1. amorphous As38Ge31Se31: r2SCAN+rVV10 (remark: a learned potential made the glass) mean Born charge (As) -0.20 e, mean Born charge (Ge) 1.98 e, mean Born charge (Se) -1.71 e
2. MnBi2 (P-3m1): r2SCAN with spin-orbit coupling in second variation orbital moment of the most magnetic atom in r2SCAN 0.060 μB
3. tetragonal beryllium zinc tin arsenide BeZnSn2As4 (No. 82), C substitutional on As (CAs): r2SCAN with HSE06 band edges transition level above valence band (0/-1) 0.03 eV, transition level below conduction band (0/-1) 1.12 eV
4. orthorhombic lanthanum actinium nitride LaAcN2 (No. 25): HSE06 calculated band gap 1.19 eV